* V3N (space group P6322): PBEsol+DMFT largest local d moment surviving at long times in the paramagnet 0.247 μ_B, largest instantaneous d-shell moment m_inst 1.866 μ_B, quasiparticle mass enhancement factor m*/mb 1.349
* BaCa2Ge3O9 (space group P-1): DFT (r2SCAN) atomic volume 14 Å^3/atom